First-principles data

Crystal & Symmetry & Functional & Conventional cell volume [Å³] & Number of atoms in the cell & Volume per atom [Å³] \\
\hline
B2AsP & P-4m2 & HSE06 & 50.16 & 4 & 12.54 \\